DFT results

Formula  Space group  Case  Method  Remark  Result
AgF (silver monofluoride)  P63/mmc  CB electrons  HSE06 + spin-orbit coupling  -  Seebeck coefficient α for a doping density of 1e+18/cm³ at 900 K -530 μV/K; Seebeck coefficient α for a doping density of 1e+19/cm³ at 900 K -334 μV/K; Seebeck coefficient α for a doping density of 1e+20/cm³ at 900 K -152 μV/K
SrCaB5O9Cl·H2O  P1  CB electrons  r2SCAN + spin-orbit coupling  -  Seebeck coefficient α for a doping density of 1e+18/cm³ at 900 K -561 μV/K; Seebeck coefficient α for a doping density of 1e+19/cm³ at 900 K -364 μV/K; Seebeck coefficient α for a doping density of 1e+20/cm³ at 900 K -178 μV/K
Ba3Sc2O6 (barium scandium oxide)  I4/mmm  free holes  r2SCAN + spin-orbit coupling  -  Seebeck coefficient α for a doping density of 1e+18/cm³ at 900 K 752 μV/K; Seebeck coefficient α for a doping density of 1e+19/cm³ at 900 K 554 μV/K; Seebeck coefficient α for a doping density of 1e+20/cm³ at 900 K 358 μV/K; Seebeck coefficient α for a doping density of 1e+21/cm³ at 900 K 176 μV/K
SrYAgSe3  Cmcm  holes  HSE06 + spin-orbit coupling  -  Seebeck coefficient α for a doping density of 1e+18/cm³ at 900 K 642 μV/K; Seebeck coefficient α for a doping density of 1e+19/cm³ at 900 K 445 μV/K; Seebeck coefficient α for a doping density of 1e+20/cm³ at 900 K 256 μV/K; Seebeck coefficient α for a doping density of 1e+21/cm³ at 900 K 103 μV/K
Ca2Ge  Pnma  holes  r2SCAN + spin-orbit coupling  The undoped crystal's own electrons and holes change the coefficient by 10 μV/K or more up to 10¹⁸ per cm³ at 600 K and up to 10¹⁹ at 900 K, and the second set's often at heavier doping and lower temperature too. Those values, of which some even have their sign reversed, hang on the gap, and on giving electrons and holes the same relaxation time. r2SCAN usually makes a gap too narrow. HSE06 gives these bands a gap of 0.74 eV  Seebeck coefficient α for a doping density of 1e+18/cm³ at 900 K -50 μV/K; Seebeck coefficient α for a doping density of 1e+19/cm³ at 900 K 350 μV/K; Seebeck coefficient α for a doping density of 1e+20/cm³ at 900 K 233 μV/K; Seebeck coefficient α for a doping density of 1e+21/cm³ at 900 K 93 μV/K
GeBr2F10  P21/c  holes  HSE06 + spin-orbit coupling  The holes are so heavy that they may hop rather than move in bands, which the calculation assumes  Seebeck coefficient α for a doping density of 1e+18/cm³ at 900 K 848 μV/K; Seebeck coefficient α for a doping density of 1e+19/cm³ at 900 K 650 μV/K; Seebeck coefficient α for a doping density of 1e+20/cm³ at 900 K 451 μV/K; Seebeck coefficient α for a doping density of 1e+21/cm³ at 900 K 250 μV/K
MgCdSi2P4  I-4  CB electrons  HSE06 + spin-orbit coupling  -  Seebeck coefficient α for a doping density of 1e+18/cm³ at 900 K -546 μV/K; Seebeck coefficient α for a doping density of 1e+19/cm³ at 900 K -352 μV/K; Seebeck coefficient α for a doping density of 1e+20/cm³ at 900 K -188 μV/K; Seebeck coefficient α for a doping density of 1e+21/cm³ at 900 K -89 μV/K
Ca3LaRhO6 (calcium lanthanum rhodium oxide)  R-3c  CB electrons  r2SCAN + spin-orbit coupling  -  Seebeck coefficient α for a doping density of 1e+18/cm³ at 900 K -859 μV/K; Seebeck coefficient α for a doping density of 1e+19/cm³ at 900 K -660 μV/K; Seebeck coefficient α for a doping density of 1e+20/cm³ at 900 K -462 μV/K; Seebeck coefficient α for a doping density of 1e+21/cm³ at 900 K -262 μV/K
cubic CsPbF3  Pm-3m  holes  HSE06 + spin-orbit coupling  -  Seebeck coefficient α for a doping density of 1e+18/cm³ at 900 K 500 μV/K; Seebeck coefficient α for a doping density of 1e+19/cm³ at 900 K 305 μV/K; Seebeck coefficient α for a doping density of 1e+20/cm³ at 900 K 132 μV/K
ZnIn2Se3S  P1  CB electrons  HSE06 + spin-orbit coupling  -  Seebeck coefficient α for a doping density of 1e+18/cm³ at 900 K -416 μV/K; Seebeck coefficient α for a doping density of 1e+19/cm³ at 900 K -226 μV/K; Seebeck coefficient α for a doping density of 1e+20/cm³ at 900 K -82 μV/K
WO2F2 (tungsten dioxydifluoride)  Pmc21  CB electrons  HSE06 + spin-orbit coupling  -  Seebeck coefficient α for a doping density of 1e+18/cm³ at 900 K -646 μV/K; Seebeck coefficient α for a doping density of 1e+19/cm³ at 900 K -447 μV/K; Seebeck coefficient α for a doping density of 1e+20/cm³ at 900 K -249 μV/K; Seebeck coefficient α for a doping density of 1e+21/cm³ at 900 K -68 μV/K
Ge3As2Te6  R3m  free holes  HSE06 + spin-orbit coupling  -  Seebeck coefficient α for a doping density of 1e+18/cm³ at 900 K 22 μV/K; Seebeck coefficient α for a doping density of 1e+19/cm³ at 900 K 23 μV/K; Seebeck coefficient α for a doping density of 1e+20/cm³ at 900 K 34 μV/K
Ba2Cu2ThS5 (barium copper thorium sulfide)  C2/m  CB electrons  r2SCAN + spin-orbit coupling  The undoped crystal's own electrons and holes change the coefficient by 10 μV/K or more up to 10¹⁸ per cm³ at 900 K, and the second set's often at heavier doping and lower temperature too. Those values hang on the gap, and on giving electrons and holes the same relaxation time. r2SCAN usually makes a gap too narrow  Seebeck coefficient α for a doping density of 1e+18/cm³ at 900 K -567 μV/K; Seebeck coefficient α for a doping density of 1e+19/cm³ at 900 K -389 μV/K; Seebeck coefficient α for a doping density of 1e+20/cm³ at 900 K -201 μV/K
Mg5ZnN4 (magnesium zinc nitride)  Pmmn  CB electrons  r2SCAN + spin-orbit coupling  -  Seebeck coefficient α for a doping density of 1e+18/cm³ at 900 K -427 μV/K; Seebeck coefficient α for a doping density of 1e+19/cm³ at 900 K -236 μV/K; Seebeck coefficient α for a doping density of 1e+20/cm³ at 900 K -87 μV/K
KSbB2O6  Cc  holes  r2SCAN + spin-orbit coupling  The holes are so heavy that they may hop rather than move in bands, which the calculation assumes  Seebeck coefficient α for a doping density of 1e+18/cm³ at 900 K 798 μV/K; Seebeck coefficient α for a doping density of 1e+19/cm³ at 900 K 599 μV/K; Seebeck coefficient α for a doping density of 1e+20/cm³ at 900 K 401 μV/K; Seebeck coefficient α for a doping density of 1e+21/cm³ at 900 K 202 μV/K
La2Ti2O5S2  I4/mmm  free holes  r2SCAN + spin-orbit coupling  The undoped crystal's own electrons and holes change the coefficient by 10 μV/K or more up to 10¹⁸ per cm³ at 900 K, and the second set's often at heavier doping and lower temperature too. Those values hang on the gap, and on giving electrons and holes the same relaxation time. r2SCAN usually makes a gap too narrow. HSE06 gives these bands a gap of 1.98 eV  Seebeck coefficient α for a doping density of 1e+18/cm³ at 900 K 651 μV/K; Seebeck coefficient α for a doping density of 1e+19/cm³ at 900 K 494 μV/K; Seebeck coefficient α for a doping density of 1e+20/cm³ at 900 K 305 μV/K; Seebeck coefficient α for a doping density of 1e+21/cm³ at 900 K 160 μV/K
KP (potassium monophosphide)  P212121  CB electrons  r2SCAN + spin-orbit coupling  -  Seebeck coefficient α for a doping density of 1e+18/cm³ at 900 K -623 μV/K; Seebeck coefficient α for a doping density of 1e+19/cm³ at 900 K -426 μV/K; Seebeck coefficient α for a doping density of 1e+20/cm³ at 900 K -235 μV/K; Seebeck coefficient α for a doping density of 1e+21/cm³ at 900 K -85 μV/K
PdPS  Pbcn  holes  r2SCAN + spin-orbit coupling  The undoped crystal's own electrons and holes change the coefficient by 10 μV/K or more up to 10¹⁹ per cm³ at 900 K, and the second set's often at heavier doping and lower temperature too. Those values, of which some even have their sign reversed, hang on the gap, and on giving electrons and holes the same relaxation time. r2SCAN usually makes a gap too narrow. HSE06 gives these bands a gap of 1.80 eV  Seebeck coefficient α for a doping density of 1e+19/cm³ at 900 K 544 μV/K; Seebeck coefficient α for a doping density of 1e+20/cm³ at 900 K 394 μV/K; Seebeck coefficient α for a doping density of 1e+21/cm³ at 900 K 194 μV/K
Ba3ScTe5 (barium scandium telluride)  P63/mcm  CB electrons  r2SCAN + spin-orbit coupling  The undoped crystal's own electrons and holes change the coefficient by 10 μV/K or more up to 10²¹ per cm³ at 300 K, up to 10²¹ at 600 K and up to 10²¹ at 900 K, and the second set's often at heavier doping and lower temperature too. Those values, of which some even have their sign reversed, hang on the overlap, and on giving electrons and holes the same relaxation time. r2SCAN can close a real gap. HSE06 gives these bands no gap  Seebeck coefficient α for a doping density of 1e+18/cm³ at 900 K 3 μV/K; Seebeck coefficient α for a doping density of 1e+19/cm³ at 900 K 4 μV/K; Seebeck coefficient α for a doping density of 1e+20/cm³ at 900 K 5 μV/K; Seebeck coefficient α for a doping density of 1e+21/cm³ at 900 K 25 μV/K
kuksite (Pb3Zn3(TeO6)(PO4)2)  -  CB electrons  HSE06 + spin-orbit coupling  -  Seebeck coefficient α for a doping density of 1e+18/cm³ at 900 K -562 μV/K; Seebeck coefficient α for a doping density of 1e+19/cm³ at 900 K -365 μV/K; Seebeck coefficient α for a doping density of 1e+20/cm³ at 900 K -178 μV/K; Seebeck coefficient α for a doping density of 1e+21/cm³ at 900 K -41 μV/K
SrV2O6 (strontium metavanadate)  C2/c  free holes  HSE06 + spin-orbit coupling  The holes are so heavy that they may hop rather than move in bands, which the calculation assumes  Seebeck coefficient α for a doping density of 1e+18/cm³ at 900 K 887 μV/K; Seebeck coefficient α for a doping density of 1e+19/cm³ at 900 K 689 μV/K; Seebeck coefficient α for a doping density of 1e+20/cm³ at 900 K 490 μV/K; Seebeck coefficient α for a doping density of 1e+21/cm³ at 900 K 293 μV/K
K3Cu3P2 (potassium copper phosphide)  R-3m  CB electrons  HSE06 + spin-orbit coupling  -  Seebeck coefficient α for a doping density of 1e+18/cm³ at 900 K -664 μV/K; Seebeck coefficient α for a doping density of 1e+19/cm³ at 900 K -466 μV/K; Seebeck coefficient α for a doping density of 1e+20/cm³ at 900 K -273 μV/K; Seebeck coefficient α for a doping density of 1e+21/cm³ at 900 K -112 μV/K
InSbSe4  P2/m  CB electrons  HSE06 + spin-orbit coupling  -  Seebeck coefficient α for a doping density of 1e+18/cm³ at 900 K -37 μV/K; Seebeck coefficient α for a doping density of 1e+19/cm³ at 900 K -50 μV/K; Seebeck coefficient α for a doping density of 1e+20/cm³ at 900 K -122 μV/K
Ba2YGeS5  Cmc21  holes  r2SCAN + spin-orbit coupling  The undoped crystal's own electrons and holes change the coefficient by 10 μV/K or more up to 10²¹ per cm³ at 300 K, up to 10²¹ at 600 K and up to 10²¹ at 900 K, and the second set's often at heavier doping and lower temperature too. Those values, of which some even have their sign reversed, hang on the overlap, and on giving electrons and holes the same relaxation time. r2SCAN can close a real gap. HSE06 gives these bands no gap  Seebeck coefficient α for a doping density of 1e+18/cm³ at 900 K 0 μV/K; Seebeck coefficient α for a doping density of 1e+19/cm³ at 900 K 0 μV/K; Seebeck coefficient α for a doping density of 1e+20/cm³ at 900 K 0 μV/K; Seebeck coefficient α for a doping density of 1e+21/cm³ at 900 K -6 μV/K
hexagonal SrNiO3  P63/mmc  electrons  r2SCAN+U + spin-orbit coupling  -  Seebeck coefficient α for a doping density of 1e+18/cm³ at 900 K -832 μV/K; Seebeck coefficient α for a doping density of 1e+19/cm³ at 900 K -634 μV/K; Seebeck coefficient α for a doping density of 1e+20/cm³ at 900 K -436 μV/K; Seebeck coefficient α for a doping density of 1e+21/cm³ at 900 K -240 μV/K
cotunnite-type calcium dihydride  -  free holes  HSE06 + spin-orbit coupling  -  Seebeck coefficient α for a doping density of 1e+18/cm³ at 900 K 766 μV/K; Seebeck coefficient α for a doping density of 1e+19/cm³ at 900 K 568 μV/K; Seebeck coefficient α for a doping density of 1e+20/cm³ at 900 K 370 μV/K; Seebeck coefficient α for a doping density of 1e+21/cm³ at 900 K 179 μV/K
trirutile-type magnesium ditantalate  -  free holes  r2SCAN + spin-orbit coupling  -  Seebeck coefficient α for a doping density of 1e+18/cm³ at 900 K 721 μV/K; Seebeck coefficient α for a doping density of 1e+19/cm³ at 900 K 523 μV/K; Seebeck coefficient α for a doping density of 1e+20/cm³ at 900 K 326 μV/K; Seebeck coefficient α for a doping density of 1e+21/cm³ at 900 K 146 μV/K
cubic lithium zinc antimonide  -  CB electrons  HSE06 + spin-orbit coupling  -  Seebeck coefficient α for a doping density of 1e+18/cm³ at 900 K -693 μV/K; Seebeck coefficient α for a doping density of 1e+19/cm³ at 900 K -499 μV/K; Seebeck coefficient α for a doping density of 1e+20/cm³ at 900 K -313 μV/K; Seebeck coefficient α for a doping density of 1e+21/cm³ at 900 K -163 μV/K
ScSb3S6  P21/m  holes  r2SCAN + spin-orbit coupling  The undoped crystal's own electrons and holes change the coefficient by 10 μV/K or more up to 10¹⁸ per cm³ at 900 K, and the second set's often at heavier doping and lower temperature too. Those values hang on the gap, and on giving electrons and holes the same relaxation time. r2SCAN usually makes a gap too narrow. HSE06 gives these bands a gap of 1.38 eV  Seebeck coefficient α for a doping density of 1e+18/cm³ at 900 K 440 μV/K; Seebeck coefficient α for a doping density of 1e+19/cm³ at 900 K 432 μV/K; Seebeck coefficient α for a doping density of 1e+20/cm³ at 900 K 238 μV/K; Seebeck coefficient α for a doping density of 1e+21/cm³ at 900 K 60 μV/K
Sc2SeS2  Immm  electrons  HSE06 + spin-orbit coupling  -  Seebeck coefficient α for a doping density of 1e+18/cm³ at 900 K -683 μV/K; Seebeck coefficient α for a doping density of 1e+19/cm³ at 900 K -486 μV/K; Seebeck coefficient α for a doping density of 1e+20/cm³ at 900 K -301 μV/K; Seebeck coefficient α for a doping density of 1e+21/cm³ at 900 K -148 μV/K
LaSc3S6  P21/m  electrons  HSE06 + spin-orbit coupling  -  Seebeck coefficient α for a doping density of 1e+18/cm³ at 900 K -589 μV/K; Seebeck coefficient α for a doping density of 1e+19/cm³ at 900 K -391 μV/K; Seebeck coefficient α for a doping density of 1e+20/cm³ at 900 K -199 μV/K; Seebeck coefficient α for a doping density of 1e+21/cm³ at 900 K -52 μV/K
C6H4AgN5  P-1  electrons  r2SCAN + spin-orbit coupling  The electrons are so heavy that they may hop rather than move in bands, which the calculation assumes  Seebeck coefficient α for a doping density of 1e+18/cm³ at 900 K -772 μV/K; Seebeck coefficient α for a doping density of 1e+19/cm³ at 900 K -574 μV/K; Seebeck coefficient α for a doping density of 1e+20/cm³ at 900 K -375 μV/K; Seebeck coefficient α for a doping density of 1e+21/cm³ at 900 K -172 μV/K